zinc tantalum nitride (Zn2TaN3) (space group Cmc2_1, orthorhombic) by DFT-r2SCAN → maximum e33 over all directions 0.75 C/m², largest longitudinal piezoelectric charge coefficient 5.2 pC/N, maximum shear piezoelectric coefficient d 8.0 pC/N, hydrostatic charge coefficient dh (absolute value) 0.6 pC/N, highest longitudinal piezoelectric coefficient g 44.7 mV m/N, (k_t²)_max 2.0 %
bismuth tin oxide (Bi2SnO5) (space group Cmc2_1, orthorhombic) by DFT-r2SCAN → conduction-band effective mass 0.58 m_0
Li2Ga2Se3S (space group C2, monoclinic) by DFT-r2SCAN → conduction-band effective mass 0.32 m_0
intermetallic Ni3Pt7Cu2 (space group Fmmm, orthorhombic) by DFT-r2SCAN → volume 13.7 Å³/atom
PdSi26C27 (space group F-43m, cubic) by DFT-HSE06 → computed VBM–CBM gap 0.00 eV
Ba5Sb4 (space group Cmce) by r²SCAN + spin-orbit coupling (remark: The undoped crystal's own electrons and holes change the coefficient by 10 μV/K or more up to 10¹⁹ per cm³ at 600 K and up to 10²⁰ at 900 K, and the second set's often at heavier doping and lower temperature too. Those values hang on the gap, and on giving electrons and holes the same relaxation time. r2SCAN usually makes a gap too narrow. HSE06 gives these bands a gap of 0.69 eV) → intrinsic carrier concentration ni at T = 300 K 1.4e+16 per cm³, intrinsic carrier concentration ni at T = 600 K 3.2e+18 per cm³, intrinsic carrier concentration ni at T = 900 K 2.4e+19 per cm³
ScNb2O6 (space group P21/c) by DFT-HSE06 → computed VBM–CBM gap 0.00 eV
La3Rh2Zn (space group P4/mmm) by DFT-r2SCAN → ρ × λ (worst axis) 32.4 ×10⁻¹⁶ Ω m²
intermetallic MgAgAl3 (space group P-1, triclinic) by DFT-r2SCAN → formation energy per atom 0.02 eV/atom
magnesium copper carbide (Mg2Cu6C) (space group Fm-3m, cubic) by SCAN+rVV10 → volume 12.0 Å³/atom
Y9C4OI8 (space group Pmmn, orthorhombic) by r²SCAN+rVV10 → ε2 at 3 eV excluding the intraband (Drude) term 3.6, ε2 at 5 eV excluding the intraband (Drude) term 4.8
Ca3SiF10 (space group C2/m, monoclinic) by DFT-r2SCAN → formation energy per atom -3.84 eV/atom